First-principles data

BiSc2TeO8 [Cmmm]
functional: DFT-r2SCAN
conventional cell volume: 302.6 Å³
number of formula units Z: 2
volume per atom: 12.61 Å³

Ga<sub>2</sub>CO [P3m1, trigonal]
functional: DFT-PBE
conventional cell volume (4 atoms): 51.69 Å³

CaNiO<sub>3</sub> [P6<sub>3</sub>mc, hexagonal]
functional: r2SCAN+rVV10
conventional cell volume: 110.2 Å³
number of formula units Z: 2

Mn(OH)<sub>3</sub> [P1, triclinic]
functional: r2SCAN+U+rVV10
conventional cell volume (Z = 2): 104.0 Å³

YAgSe<sub>2</sub> [P2<sub>1</sub>2<sub>1</sub>2<sub>1</sub>, orthorhombic]
functional: DFT-r2SCAN
conventional cell volume (Z = 4): 398.9 Å³

CaCu<sub>2</sub>Te<sub>2</sub> [P-3m1, trigonal]
functional: r2SCAN+rVV10
conventional cell volume: 117.3 Å³
number of atoms in the cell: 5

Na2NpN3 [C2/m]
functional: DFT-r2SCAN
conventional cell volume: 335.8 Å³
number of atoms in the cell: 24

C<sub>6</sub>H<sub>6</sub>N<sub>2</sub>O<sub>2</sub> [P2<sub>1</sub>/c, monoclinic]
functional: r2SCAN+rVV10
conventional cell volume (Z = 4): 591.4 Å³

NbTi<sub>3</sub>C<sub>4</sub> [Pmmm, orthorhombic]
functional: DFT-r2SCAN
conventional cell volume (Z = 1): 83.46 Å³

Ba<sub>3</sub>SrO<sub>3</sub> [P4/nmm, tetragonal]
functional: DFT-r2SCAN
conventional cell volume: 1932 Å³
number of formula units Z: 10

TaNi6Sn [P4/mmm]
functional: PET-OMat-S (machine-learned potential)
conventional cell volume: 101.1 Å³
number of atoms in the cell: 8
volume per atom: 12.63 Å³

Nb<sub>3</sub>C<sub>2</sub> [Pnma, orthorhombic]
functional: MACE-MPA-0 (machine-learned potential)
conventional cell volume: 250.6 Å³
number of atoms in the cell: 20